Li$_3$Pd$_4$Sb (lithium palladium antimonide) (I4/mmm, #139) / r2SCAN meta-GGA / mean atoms-in-molecules (AIM) basin volume for Li: 3.1 Å^3 / mean atoms-in-molecules (AIM) basin volume for Pd: 21.8 Å^3 / mean atoms-in-molecules (AIM) basin volume for Sb: 18.6 Å^3
YMnFeO$_5$ (yttrium manganese iron oxide) (Pbam, #55) / r²SCAN+U / formation energy from the elements: -2.55 eV per atom
Mg$_2$MnF$_6$ (magnesium manganese fluoride) (P4$_2$/mnm, #136) / r²SCAN+U / Mg-site V$_{zz}$: 0.65 ×10²¹ V/m² / Mg-site field-gradient asymmetry parameter: 0.26 / magnitude of e²qQ/h at the Mg site: 3.13 MHz / highest Mg NQR frequency: 0.926 MHz / Mn-site V$_{zz}$: 2.69 ×10²¹ V/m² / Mn-site field-gradient asymmetry parameter: 0.06
Rb$_2$NaHoF$_6$ (rubidium sodium holmium fluoride) (I4/m, #87), V$_{Rb}$ / r²SCAN with HSE06 band edges (remark: further charges may be stable) / full width at half maximum of the emission band at 300 K for electron capture at charge 0: 1.03 eV
NbRb$_3$SeTe$_3$ (R3m, #160) / DD-PBE0 / calculated energy gap: 2.34 eV
Fe-Al compound Fe$_2$Al$_9$ (P2$_1$/c, #14) / r2SCAN meta-GGA / mean atoms-in-molecules (AIM) basin volume for Fe: 34.2 Å^3 / mean atoms-in-molecules (AIM) basin volume for Al: 10.7 Å^3
Sn$_2$IF$_3$ (C222$_1$, #20) / r2SCAN meta-GGA / calculated smallest direct gap including spin–orbit coupling (SOC): 2.90 eV
ordered Sc$_{0.5}$In$_{0.5}$N (I4$_1$/amd, #141), (001) in-plane biaxial strain of -0.75% / PET-MAD-S 1.6+D3(BJ) (machine-learned potential) / V/N: 11.7 Å³ per atom
LaPd$_2$Si (lanthanum palladium silicide) (R-3m, #166), using the LaPd$_2$Ga cell parameters / r2SCAN meta-GGA / avg. NN distance r$_{NN}$: 2.708 angstrom / mean bond length between the Si site and its 6 nearest neighbours: 2.605 angstrom
Sr$_2$Cu$_3$Si (strontium copper silicide) (Pmm2, #25) / r2SCAN meta-GGA / Cu 3d electron count per atom (filled states): 9.8 / centroid of the occupied Cu 3d PDOS (E$_F$ = 0): -2.99 eV / Si 3p electron count per atom (filled states): 3.9 / centroid of the occupied Si 3p PDOS (E$_F$ = 0): -2.03 eV
MnGeO3 (Pmma) / r²SCAN+U / Mn-site V$_{zz}$: -6.81 ×10²¹ V/m² / Mn-site field-gradient asymmetry parameter: 0.99 / magnitude of e²qQ/h at the Mn site: 54.3 MHz / highest Mn NQR frequency: 14.4 MHz / Ge-site V$_{zz}$: -3.86 ×10²¹ V/m² / Ge-site field-gradient asymmetry parameter: 0.54
MgBe4Se5 (Cc) / r²SCAN+rVV10 / mass per unit volume: 4.05 g/cm3 / cohesive energy: 4.09 eV per atom
AgO$_2$F (P2$_1$, #4) / r²SCAN+rVV10 / energy above the ground-state hull: 78 meV per atom / cohesive energy: 2.98 eV per atom / mass per unit volume: 4.91 g/cm3
ordered Ga$_{0.25}$Al$_{0.75}$P (P-43m, #215), H$_{i}$, Δμ at the growth limit of lowest defect ΔH$_f$ / r²SCAN with HSE06 band edges / formation energy with the Fermi level at midgap: 2.06 eV
C15 Laves phase Rh$_2$Ba / r2SCAN meta-GGA / calculated energy gap: 0.00 eV; vs experimental value: band gap 0 eV (C15, a metal, no gap)
MnGd$_6$Si$_2$S$_{14}$ (P3, #143) / r²SCAN shifted to the HSE06 gap / n$_o$(589 nm): 2.69 / refractive index along the c axis at 589 nm: 2.67
La$_5$P$_4$S (Immm, #71) / r2SCAN meta-GGA / total e–ph coupling constant: 0.17 / Σλ_ν/λ for the three lowest phonon branches (ν = 1–3): 5 % / superconducting T$_c$: 0.00 K / superconducting Tc from anisotropic theory: 0.00 K / phonon-enhanced Sommerfeld coefficient: 5.9 mJ/(K² mol of formula units) / total DOS at the Fermi level (both spins): 0.22 per eV per atom
Rb3Bi2SbTe6 (C2/m) / r²SCAN+rVV10 / V/N: 37.8 Å³ per atom
AgMg(110) in contact with β-YF3-type yttrium fluoride (010) / r²SCAN+rVV10 (remark: this method failed a lab check: a work of adhesion's change between two substrates) / interfacial work of separation: 0.410 J m-2 / adhesion energy W$_{ad}$ (capped at twice the metal's surface energy): 0.407 J m-2 / contact angle θ: 129 deg
melilite-type Be$_2$Gd$_2$GeO$_7$ / r2SCAN meta-GGA / Bader partial charge averaged over Gd sites: 2.21 e / Bader partial charge averaged over Be sites: 1.75 e / Bader partial charge averaged over Ge sites: 2.48 e / Bader partial charge averaged over O sites: -1.49 e
Ta-Sn compound Ta$_{13}$Sn$_3$ (Amm2, #38) / r2SCAN meta-GGA / calculated band-gap energy (incl. SOC): 0.00 eV
ZnBeSe$_2$ (zinc beryllium selenide) (Pmn2$_1$, #31), at a temperature of 300 K / r2SCAN meta-GGA / cubic force at classical thermal amplitudes (% of harmonic): 18 / 4ph percentage of the scattering rate of heat-carrying modes: 8 / Wigner coherence term as a percentage of total κ$_L$: 0.00
Sc-Ta-Mn compound ScTa$_3$Mn$_8$ (Cm, #8) / r2SCAN meta-GGA / elastic tensor component C$_{11}$: 229 GPa / elastic tensor component C$_{12}$: 26.8 GPa / elastic tensor component C$_{13}$: 43.3 GPa / elastic tensor component C$_{22}$: 223 GPa / elastic tensor component C$_{23}$: 13.3 GPa / elastic tensor component C$_{33}$: 231 GPa
ilmenite-type lithium metaniobate, Li$_{Nb}$ / the study of a defect in HSE06 (with r²SCAN's lattice and size correction) / depth of the defect donor level from the conduction band edge (HSE06 hybrid functional): 3.59 eV / defect acceptor charge transition level (CTL) relative to E$_V$ from the HSE06 hybrid functional: 2.13 eV / depth of the deepest CTL from the closest band edge (HSE06 hybrid functional): 2.13 eV